Calculated properties

TiNi5Co (I4mm) by PET-OMat-S (machine-learned potential) -> unit cell volume (14 atoms) 160.6 Å³
Cu7Fe (I4/mmm) by PET-OMat-S (machine-learned potential) -> unit cell volume 189.8 Å³, number of formula units Z 2, volume per atom 11.87 Å³
ordered InGa0.5Al0.5O3 (Cm) by DFT-PBEsol -> unit cell volume 242.3 Å³, number of atoms in the cell 20
MgInGaHfO6 (R3) by r2SCAN+D3(BJ) -> unit cell volume (hexagonal axes) 335.0 Å³, number of atoms in the cell 30
TaNb (Pm-3m) by PET-OMat-S (machine-learned potential) -> unit cell volume 36.53 Å³, number of formula units Z 1, volume per atom 18.27 Å³
Pu2CeCs3S6 (C2/m) by r2SCAN+rVV10 -> unit cell volume 734.9 Å³, number of formula units Z 2, volume per atom 30.62 Å³
ScSb3Se2Te4 (R3m) by PBE+D3(BJ) -> unit cell volume (hexagonal axes, Z = 3) 866.4 Å³, volume per atom 28.88 Å³
cuprostibite (Cu2Sb) by DFT (r2SCAN) -> unit cell volume (Z = 2) 97.08 Å³, volume per atom 16.18 Å³
ordered Mg0.5Cd0.25Zn0.25O (P4mm) by SevenNet-l3i5 (machine-learned potential) -> unit cell volume 88.42 Å³, number of atoms in the cell 8
Ba2Mg2BiSbH2 (P21/m) by rSCAN -> unit cell volume 419.9 Å³, number of formula units Z 2
InAu4Ba (C2/m) by DFT (r2SCAN) -> unit cell volume 574.8 Å³, number of atoms in the cell 24
MgGeAs2 (P2_12_12_1) by r2SCAN+rVV10 -> unit cell volume 408.8 Å³, number of atoms in the cell 16
SnSc2YC (P4/mmm) by DFT (r2SCAN) -> unit cell volume 100.8 Å³, number of formula units Z 1
Rb2Te2 (Pbam) by r2SCAN+rVV10 -> unit cell volume 308.7 Å³, number of atoms in the cell 8, volume per atom 38.59 Å³
FeYO3 (R-3c) by MACE-MPA-0 (machine-learned potential) -> unit cell volume (hexagonal axes, 30 atoms) 354.7 Å³
Os (P6_3/mmc) by DFT-PBEsol -> unit cell volume 27.82 Å³, number of atoms in the cell 2
HgO (I4/m) by r2SCAN+rVV10 -> unit cell volume 289.8 Å³, number of formula units Z 8
Bi6SrTe (P4/mmm) by DFT (r2SCAN) -> unit cell volume (8 atoms) 283.8 Å³
Ga3Al2P5 (R3m) by PBEsol+D3 -> unit cell volume (hexagonal axes) 608.0 Å³, number of formula units Z 3
MnTi3 (Immm) by BEEF-vdW -> unit cell volume (Z = 2) 122.0 Å³, volume per atom 15.25 Å³
CaMgO4 (C2) by DFT (r2SCAN) -> unit cell volume (Z = 2) 130.1 Å³
Fe7Zr4Ge6 (Im-3m) by DFT-PBEsol (remark: doubtful) -> unit cell volume (Z = 2) 479.3 Å³
Hf2CSn MAX phase (P6_3/mmc) by SevenNet-0 (machine-learned potential) -> unit cell volume 140.4 Å³, number of atoms in the cell 8
GaAgNiLa (R3m) by hybrid DFT (HSE06) -> unit cell volume (hexagonal axes, 12 atoms) 247.8 Å³